DFT results

- SrPb2TeO6 [Fm-3m]: PBE unit-cell volume 629.9 Å³, number of atoms in the cell 40
- HfSe2 [R-3m]: rev-vdW-DF2 unit-cell volume (hexagonal axes, 27 atoms) 678.1 Å³, volume per atom 25.12 Å³
- rhombohedral MgLa2HfO6 [R-3, rhombohedral]: PBEsol cell volume (hexagonal axes, 30 atoms) 384.6 Å³
- monoclinic RbNaZnO2 [C2/c, monoclinic]: HSE06 cell volume 316.8 Å³, number of atoms in the cell 20, volume per atom 15.84 Å³
- monoclinic ZrSe2S [P2_1/m, monoclinic]: HSE06+D3 volume of the conventional unit cell 176.2 Å³, number of formula units Z 2, volume per atom 22.02 Å³
- tetragonal InGaAl2P4 [P-42m, tetragonal]: HSE06 volume of the unit cell 173.0 Å³, number of formula units Z 1
- CsCl-type VRu: PET-OMAD-S (machine-learned potential) unit cell volume (2 atoms) 26.18 Å³
- zinc-blende ZnO: PBE conventional cell volume (8 atoms) 99.60 Å³
- MnAl2O4 spinel [Fd-3m]: r²SCAN cell volume V (Z = 8) 549.2 Å³, volume per atom 9.808 Å³
- monoclinic TiMoReS6 [Cm, monoclinic]: r2SCAN+D3(BJ) volume of the conventional unit cell 321.9 Å³, number of formula units Z 2
- tetragonal Ti2MnIr2NiAl2 [P-4m2, tetragonal]: r²SCAN unit cell volume 106.9 Å³, number of atoms in the cell 8, volume per atom 13.37 Å³
- Sc2Se3 [C2/m]: r²SCAN volume of the conventional unit cell (Z = 4) 483.6 Å³, volume per atom 24.18 Å³
- orthorhombic MgSn2F6 [Pnnm, orthorhombic]: r²SCAN cell volume 291.6 Å³, number of formula units Z 2
- orthorhombic Ga3AlP2Sb2 [Amm2, orthorhombic]: r²SCAN cell volume V 390.4 Å³, number of formula units Z 2
- monoclinic SrCaN4 [C2, monoclinic]: PET-OMAD-S (machine-learned potential) unit cell volume 164.0 Å³, number of formula units Z 2, volume per atom 13.67 Å³
- tetragonal Pt8Zn6Te [P4/mmm, tetragonal]: r²SCAN conventional cell volume (Z = 1) 230.5 Å³